Calculated properties

Within DFT (LDA), Sn₃PbSe₄ (Pm-3m) is found to have a cell volume V of 207.3 Å³ and a number of formula units Z of 1.

ThNi₂H₄ (P6/mmm) was studied in DFT (r2SCAN), where its unit cell volume equals 66.50 Å³, its number of atoms in the cell equals 7 and its volume per atom equals 9.500 Å³.

Within r2SCAN+U, LiFeO₂ (lithium iron(III) oxide) (R-3m) is found to have a cell volume (hexagonal axes, Z = 3) of 98.76 Å³.

Zr₂AlN (R3m) was studied in DFT (PBEsol), where its volume of the conventional unit cell (hexagonal axes, Z = 3) equals 193.1 Å³.

Within PET-MAD-S 1.6+D3(BJ) (machine-learned potential), Ca2NH (R3m) is found to have a cell volume V (hexagonal axes) of 191.1 Å³ and a number of formula units Z of 3.

Cu2CdSnO4 (C2/m) was studied in MACE-MPA-0 (machine-learned potential), where its cell volume equals 236.0 Å³ and its number of formula units Z equals 2.

Within DFT (PBE), K₃VOS₃ (Cmc2₁) is found to have a cell volume V (32 atoms) of 917.4 Å³ and a volume per atom of 28.67 Å³.

NbPdS₂ (R-3m) was studied in SOGGA, where its conventional cell volume (hexagonal axes, 12 atoms) equals 201.8 Å³.

Within DFT (r2SCAN), LiBe₄H₅(BH₄)₄ (P-4) is found to have a cell volume of 640.8 Å³ and a number of formula units Z of 2.

Within DFT (LDA), hexagonal vanadium diboride is found to have a unit-cell volume (Z = 1) of 22.50 Å³.

Within EAM (force field), Ta3Co3Cu4 (P3m1) is found to have a cell volume of 132.5 Å³ and a number of atoms in the cell of 10.

Bi₆Te₅Se (P3m1) was studied in DFT (LDA), where its volume of the unit cell equals 387.9 Å³ and its number of formula units Z equals 1.